{"compound": "Cs2KMoF6", "space_group": "Fm-3m", "method": "r2SCAN+U", "shear modulus [GPa]": 18.4, "Young's modulus E [GPa]": 47.6, "Poisson's ratio (μ)": 0.29, "theoretical density [g/cc]": 4.36, "bulk modulus [GPa]": 38.4, "universal anisotropy": 1.1, "observed": "density 4.32 g/cm³ (elpasolite, powder)"}
{"compound": "Rb2Li2CeO4", "space_group": "C2/m", "method": "r²SCAN", "bulk modulus [GPa]": 61}
{"compound": "MnCoSb (100)", "space_group": "Fm-3m", "system": "top layer Sb, then 4 Co", "method": "r²SCAN", "WF [eV]": 4.50}
{"compound": "ZrS3", "space_group": "P21/m", "system": "Br dopant on a S site, lattice site 2e (0.74, 0.25, 0.45), growth environment where the defect forms most readily", "method": "r2SCAN+rVV10 with HSE06 band edges", "remark": "further charges may be stable", "formation energy for E_F in the middle of the band gap [eV]": 0.93}
{"compound": "Ca3Ni4Sn4", "space_group": "I-43m", "method": "r²SCAN", "Ni quadrupolar coupling magnitude [MHz]": 3.78, "highest nuclear quadrupole resonance frequency of nickel [MHz]": 1.89, "electric field gradient V_zz at Sn [×10²¹ V/m²]": -19.5, "EFG asymmetry parameter η at the Sn site": 0.00}
{"compound": "high-temperature GeS2", "method": "r2SCAN+rVV10", "average atomic basin volume of germanium from Bader analysis [Å3]": 12.5, "average atomic basin volume of sulfur from Bader analysis [Å3]": 31.8}
{"compound": "YMgPd2", "space_group": "P4/mmm", "method": "r²SCAN", "imaginary part of the interband dielectric function at 0.5 eV": 53, "imaginary part of the interband dielectric function at 0.75 eV": 44, "imaginary part of the interband dielectric function at 1 eV": 22, "imaginary part of the interband dielectric function at 1.25 eV": 16, "imaginary part of the interband dielectric function at 1.5 eV": 12, "imaginary part of the interband dielectric function at 2 eV": 8.8}
{"compound": "Cs2ReI6", "space_group": "Fm-3m", "method": "r2SCAN+rVV10", "electron effective mass m_n* (density of states) [mₑ]": 1.9, "effective density of states in the conduction band at room temperature [per cm³]": 6.5e+19, "gap to the next-higher conduction band in the same spin channel [eV]": 0.17, "m_h* [mₑ]": 1.1, "hole DOS mass m_dh [mₑ]": 3.0, "VB effective density of states at room temperature [per cm³]": 1.3e+20}